Compound, Space group, Functional, Result
MnPtAs, F-43m, MACE-MPA-0 (machine-learned potential), unit-cell volume 217.3 Å³; number of formula units Z 4
MoMnCo2B2, "P2_1/m, No. 11", DFT-r2SCAN, volume of the unit cell 117.0 Å³; number of formula units Z 2
AgRhTe2, "R-3m, No. 166", AM05, "volume of the conventional unit cell (hexagonal axes, Z = 3) 322.4 Å³"
ordered Ga0.6Al0.4P0.6As0.4, "Imm2, No. 44", PET-MAD-S 1.6 (machine-learned potential), unit cell volume 426.6 Å³; number of atoms in the cell 20
LaTaO4, "P2/c, No. 13", BLYP, cell volume V 174.9 Å³; number of atoms in the cell 12
Ba2Hg3O4I2, C2/m, DFT (LDA), conventional cell volume 506.7 Å³; number of formula units Z 2; volume per atom 23.03 Å³
AgCoO2, "R-3m, No. 166", DFT-PBEsol, volume of the conventional unit cell (hexagonal axes) 124.3 Å³; number of formula units Z 3
Al2NP, R-3m, DFT-PBEsol, "cell volume (hexagonal axes, Z = 3) 141.6 Å³; volume per atom 11.80 Å³"
Cd2Zn3Se5, "R3m, No. 160", DFT-PBEsol, unit cell volume (hexagonal axes) 737.3 Å³; number of formula units Z 3; volume per atom 24.58 Å³
Mn3Pt2Pd5, "P4/mmm, No. 123", DFT-PBEsol, cell volume V (Z = 1) 144.4 Å³
KCuSe, "P6_3/mmc, No. 194", MS2, unit cell volume 144.1 Å³; number of formula units Z 2; volume per atom 24.01 Å³
BeSiP2, Amm2, DFT-PBEsol, cell volume V 527.5 Å³; number of atoms in the cell 32
Hf2Ni6B, "Fm-3m, No. 225", PET-OMat-S (machine-learned potential), unit cell volume 441.0 Å³; number of atoms in the cell 36
ZrTiPd2Si2, "R3m, No. 160", r²SCAN+rVV10, unit cell volume (hexagonal axes) 316.6 Å³; number of formula units Z 3
TaGe, "P2_13, No. 198", DFT-HSE06, volume of the unit cell 132.9 Å³; number of atoms in the cell 8; volume per atom 16.61 Å³
BaPdP, "P6_3/mmc, No. 194", MACE-MPA-0 (machine-learned potential), conventional cell volume (6 atoms) 147.2 Å³